Computed values

r²SCAN+SOC predicts that neutral Se on the Ag site (Se_Ag) in Y₄AgSeS₂ (space group P2/m) (32-atom supercell, elemental reference states) (remark: doubtful: it includes the strain energy of another functional's geometry) has a defect formation enthalpy ΔH_f of -4.02 eV.

DFT-r2SCAN gives the neutral Mo vacancy (V_Mo) in tetragonal Mo₅Si₃ (space group I4/mcm) (Wyckoff position 4b (0, 0.5, 0.25), in the Mo-rich limit) a defect formation enthalpy ΔH_f of 1.29 eV.

SevenNet-0+D3(BJ) (machine-learned potential) gives the neutral Al vacancy (V_Al) (site 5 of 7) in Al₇P₃As₄ (space group R3m) (42-atom supercell, elemental reference states) a defect formation enthalpy ΔH_f of 2.75 eV.

DFT-PBEsol predicts that the neutral Ni vacancy (V_Ni) in Li₃SbNi₂O₆ (space group C2/m) (36-atom supercell, elemental reference states) has a defect formation enthalpy ΔH_f of 0.74 eV.

DFT-r2SCAN predicts that a neutral Kr interstitial in Y2PtPd5 (space group Pbam) (32-atom cell, from the pure elements) (remark: doubtful: it includes the strain energy of another functional's geometry) has a defect formation enthalpy ΔH_f of 9.46 eV.

DFT-PBEsol gives the neutral La vacancy (V_La) in LaYO₃ (space group P6̄m2) (45-atom supercell, elemental reference states) (remark: doubtful) a defect formation enthalpy ΔH_f of 10.32 eV.

TM predicts that a neutral Cu vacancy (8-fold site) in ZrCu5 (space group P6/mmm) (36-atom cell, Cu-rich) (remark: doubtful: it includes the strain energy of another functional's geometry) has a defect formation enthalpy ΔH_f of 1.16 eV.

DFT-r2SCAN predicts that neutral In on the Ga site (In_Ga) (site 1 of 3) in In₄Ga₃PAs₆ (space group P1) (28-atom supercell, elemental reference states) has a defect formation enthalpy ΔH_f of 0.16 eV.

vdW-DF2 gives neutral Si on the Pt site (Si_Pt) in Nb₂PtSi₂ (space group P4/mbm) (30-atom supercell, elemental reference states) (remark: doubtful: it includes the strain energy of another functional's geometry) a defect formation enthalpy ΔH_f of 2.47 eV.

PET-OMat-S (machine-learned potential) gives the neutral Co vacancy (V_Co) (site 2 of 5) in IrCo₁₄Pt (space group P4/mmm) (32-atom supercell, elemental reference states) a defect formation enthalpy ΔH_f of 1.87 eV.

r²SCAN+rVV10 gives the neutral S vacancy (V_S) in ordered MoSe₀.₅S₁.₅ (space group P3m1) (1a site (0, 0, 0.37), S-rich conditions) a defect formation enthalpy ΔH_f of 3.19 eV.

r²SCAN+SOC gives the neutral Hf vacancy (V_Hf) (site 1 of 2) in Hf₆C₅O (space group C2/m) (36-atom supercell, elemental reference states) (remark: doubtful: it includes the strain energy of another functional's geometry) a defect formation enthalpy ΔH_f of 6.54 eV.